{"compound": "Cs₂H₆O₆Pb", "space_group": "R-3, rhombohedral", "method": "DFT-HSE06", "calculated Eg [eV]": 3.85}
{"compound": "perovskite Ti₃AlC(100)/orthorhombic AlTaO₄(010)", "method": "r²SCAN+rVV10", "remark": "this method failed a lab check: work of separation", "interfacial work of separation [J/m²]": 1.61}
{"compound": "Cl₆K₂NaSc", "space_group": "P2₁/c, monoclinic", "method": "r²SCAN+rVV10 shifted to the HSE06 gap", "photon energy hν at the 1 per micron onset of direct absorption [eV]": 5.82, "calculated energy difference ΔE (absorption onset minus band gap) [eV]": 0.05, "photon energy hν at the 10 per micron onset of direct absorption [eV]": 5.90, "direct-transition absorption coefficient α(589 nm) [per μm]": 0.00, "ideal solar cell efficiency for a 0.5 μm thick absorber with direct absorption only [%]": 0.0}
{"compound": "SrPd2Au", "space_group": "R-3m", "method": "DFT-r2SCAN", "stiffness matrix element C11 [GPa]": 151, "stiffness matrix element C12 [GPa]": 75.4, "stiffness matrix element C13 [GPa]": 69.5, "stiffness matrix element C33 [GPa]": 178, "stiffness matrix element C44 [GPa]": 33.5, "stiffness matrix element C14 [GPa]": 8.2}
{"compound": "Ga₂PtZr", "space_group": "Cmcm, orthorhombic", "method": "DFT-r2SCAN", "plasma frequency ωp [eV]": 4.01, "root mean square (RMS) electron velocity on the Fermi surface [×10⁵ m/s]": 5.66, "ρ0λ product [×10⁻¹⁶ Ω m²]": 19.6, "minimum plasma energy ħω_p [eV]": 3.49, "largest intraband plasma frequency [eV]": 4.38, "ρλ product along the best axis [×10⁻¹⁶ Ω m²]": 16.6}
{"compound": "Nb₂Se₃Te", "space_group": "P3m1, trigonal", "method": "DFT (LDA)", "calculated Eg [eV]": 0.00}
{"compound": "In₂Mg₃Sn₂", "space_group": "C2/m, monoclinic", "method": "DFT-r2SCAN", "mean Bader effective charge QB of Mg [e]": 1.49, "mean Bader effective charge QB of In [e]": -0.62, "mean Bader effective charge QB of Sn [e]": -1.62}
{"compound": "Rb5LiO2Te", "space_group": "P4/mmm", "method": "r²SCAN+rVV10", "energy above the convex hull [meV per atom]": 41, "E_coh [eV/atom]": 2.83, "mass per unit volume [g/cc]": 3.41, "ΔEf with SOC [eV/atom]": -1.275}